DFT results

When Al on Si's site next to N on O's site in α-quartz SiO2 (P3221) is calculated with hybrid DFT (HSE06) (remark: shallow levels aren't counted), the lowest stable net charge is -2 e.
We ran hybrid DFT (HSE06) on a vacant Ge site in rutile germania (P4$_{2}$/mnm) (remark: v_Ge(-4) may not be converged; v_Ge can rearrange into a lower defect; shallow levels aren't counted) and found that its lowest stable net charge is -4 e.
When P on C's site next to S on C's site in C (Fd-3m) is calculated with hybrid DFT (HSE06) (remark: shallow levels aren't counted), the lowest stable net charge is -2 e.
We ran hybrid DFT (HSE06) on a H interstitial defect paired with a H interstitial defect in cuprite (copper(I) oxide) (remark: the host may rearrange around H_i–H_i(-2); shallow levels aren't counted) and found that its lowest stable net charge is -2 e.